Calculated properties

Task: estimate the r²SCAN result for PdFe4Pt2 in Cm (remark: doubtful: it includes the strain energy of another functional's geometry).
Answer: enthalpy of mixing ΔH_mix from the C2/m end members PdPt6 and PdFe6 -168.3 meV atom⁻¹